When NH4MnF3 (Pnma) is calculated with r2SCAN+U, the n(F 2p) per atom summed over filled states is 5.7 and the centre of gravity of the occupied F 2p states with respect to the top of the valence band is -3.94 eV. We ran r²SCAN on rhombohedral EuHf(SO$_4$)$_3$ (R3c) and found that its n(S 3p) per atom summed over filled states is 1.0, its centre of gravity of the occupied S 3p states with respect to the top of the valence band is -10.79 eV, its n(O 2p) per atom summed over filled states is 4.5 and its centre of gravity of the occupied O 2p states with respect to the top of the valence band is -7.45 eV.